Simulation summary

| formula | space group | case | functional | remark | electronic heat capacity coefficient γ [mJ/(mol K²)] | measured |
|---|---|---|---|---|---|---|
| monoclinic CoIr2Ge4 | C2/m | - | PBEsol+DMFT | - | 12.635 | - |
| orthorhombic CoSi | Pnma | - | PBEsol+DMFT | - | 5.162 | CoSi (P213): Sommerfeld coefficient = 1.3 mJ/(mol K²) |
| tetragonal Zr8Rh2FeNi | P42_12 | superlattice with a 2 + 2 repeat | PBEsol+DMFT | - | 38.77 | - |
| orthorhombic Ba2Co3P3 | Immm | fixed Ba2Pd3P3 cell | PBEsol+DMFT | - | 80.32 | - |
| tetragonal LaCoP | I4_1md | biaxial ε∥ = -0.8%, (001) plane | PBEsol+DMFT | - | 11.256 | - |
| rutile VO2 | P4_2/mnm | under +2.25% shear between [110] and [001] | PBEsol+DMFT | - | 21.417 | - |
| tetragonal Ir2CoAl3 | P4/mmm | - | PBEsol+DMFT | - | 6.504 | - |
| orthorhombic Ta5Ru6Pt | Immm | (001) facet, 6.3 Å thick layer | PBEsol+DMFT | - | 27.65 | - |
| monoclinic VTe2 | - | - | PBEsol+DMFT | - | 9.456 | - |
| trigonal BaIrRhO6 | P312 | - | PBEsol+DMFT | - | 8.289 | - |
| orthorhombic IrCoRhAl4 | Amm2 | - | PBEsol+DMFT | - | 7.672 | - |
| MnP-type VS | - | under +2.25% shear between [001] and [100] | PBEsol+DMFT | - | 6.806 | - |
| tetragonal Y2CoPt | P4/mmm | fixed Y2CoNi cell | PBEsol+DMFT | - | 17.076 | - |
| tetragonal La2CoLiC | P4/mmm | - | PBEsol+DMFT | doubtful: the k-mesh, or the interpolation on it, may be too coarse | 9.715 | - |
| ZrNbSe2Te2 | P3m1 | - | PBEsol+DMFT | - | 11.856 | - |
| tetragonal NiTa | P4/nmm | - | PBEsol+DMFT | - | 2.862 | - |
| hexagonal NiAl3 | P6_3/mmc | - | PBEsol+DMFT | - | 4.912 | - |
| tetragonal MoMnAs | P4/nmm | - | PBEsol+DMFT | - | 4.881 | - |
| tetragonal CoSn2 | I4/mcm | - | PBEsol+DMFT | - | 4.953 | - |
| tetragonal Ru2CoAl3 | P4/mmm | - | PBEsol+DMFT | - | 11.550 | - |
| tetragonal Ir4CoAl5 | P4/mmm | (101) facet, 11.6 Å thick layer | PBEsol+DMFT | - | 10.06 | - |
| monoclinic HfTiSe2Te2 | P2/m | uniaxial [010] strain of +1% | PBEsol+DMFT | - | 3.696 | - |
| cubic NbMoRuCo | F-43m | - | PBEsol+DMFT | - | 18.776 | - |
| orthorhombic Mo3Nb | Cmcm | - | PBEsol+DMFT | - | 6.776 | - |
| NiAs-type CoS | P6_3/mmc | - | PBEsol+DMFT | - | 4.606 | - |
| orthorhombic Sc3Ni6Zn2In | Immm | - | PBEsol+DMFT | - | 22.44 | - |
| YRh2AlGa | Fmm2 | - | PBEsol+DMFT | - | 6.045 | - |
| hexagonal NbAu2 | P6/mmm | - | PBEsol+DMFT | - | 2.349 | - |
| NiAs-type TiSe | - | - | PBEsol+DMFT | - | 4.872 | - |
| tetragonal CaCoSb2 | P4/nmm | at 6 GPa | PBEsol+DMFT | - | 13.784 | - |
| tetragonal Hf4Fe3Pt | P4/mmm | - | PBEsol+DMFT | - | 13.656 | - |
| FeCo2Ni2 | R3m | - | PBEsol+DMFT | - | 71.90 | - |